Within r2SCAN meta-GGA, Li$_2$Mg$_3$Pt$_2$Ga [P$\bar{4}$m2] is found to have a unscreened plasma energy of free electrons of 6.11 eV, a least unscreened plasma energy over polarisations of 5.38 eV, a lowest plasmon of 6.72 eV, a plasmonic quality −ε1/ε2 at 633 nm of 2.3, a sunlight absorbed by an opaque piece of 24 % and a daylight through a 10 nm film of 50 %.

Within HSE06 hybrid DFT, YScO3 [Pnma] is found to have a calculated band gap of 6.34 eV. Experiment gives YScO3 (amorphous) a band gap of 6.0 eV (film).